Formula  Space group  Functional  Result
orthorhombic SrAlBi  No. 62  r2SCAN+rVV10  cell volume 380.9 Å³; number of formula units Z 4
CaMgAg3AuIn2  R-3m  SevenNet-0 (machine-learned potential)  cell volume (hexagonal axes) 1003 Å³; number of atoms in the cell 48